Calculated properties

Rb2LaPaTe4 (P2/m) by r²SCAN+rVV10 → energy above hull 21 meV/atom, cohesive energy 4.27 eV/atom, states at Fermi level 0.28 per eV per atom, unenhanced Sommerfeld coefficient 5.28 mJ/(mol K²), density 5.58 g/cm³, formation energy with spin-orbit coupling -1.418 eV/atom
Ag2Ga12Mg5 (C2/m) by r2SCAN → energy above hull 87 meV/atom, cohesive energy 2.59 eV/atom, states at Fermi level 0.30 per eV per atom, unenhanced Sommerfeld coefficient 13.5 mJ/(mol K²), density 5.56 g/cm³
Au4Cu5 (I4/mmm) by r2SCAN → energy above hull 9 meV/atom, cohesive energy 3.73 eV/atom, states at Fermi level 0.26 per eV per atom, unenhanced Sommerfeld coefficient 5.49 mJ/(mol K²), density 14.3 g/cm³, formation energy with spin-orbit coupling -0.054 eV/atom
La3P4Pd4 (Immm) by r2SCAN → energy above hull 39 meV/atom, cohesive energy 5.06 eV/atom, states at Fermi level 0.34 per eV per atom, unenhanced Sommerfeld coefficient 8.8 mJ/(mol K²), density 7.45 g/cm³